Computed values

Within DFT (r2SCAN), thenardite (Na2SO4) (Fddd) is found to have a total magnetic moment of 0.00 μB/formula unit.
Within r2SCAN0, triclinic FeSi15(CN2)8N16 (P1) (remark: the magnetic order is undecided) is found to have a total magnetic moment of 4.00 μB/formula unit.